Simulation summary

mBEEF gives K3Lu3Se2S4 [C2/m] a KLuSe2–KLuS2 mixing energy (P-3m1 endmembers as reference) of 6.386 meV/atom.